| crystal | space group | functional | theoretical energy band gap [eV] |
|---|---|---|---|
| Hg3STe2 | No. 36 | r2SCAN+rVV10 | 0.0 |
| AsCa2ClMg2Te2 | No. 44 | HSE03 | 1.9 |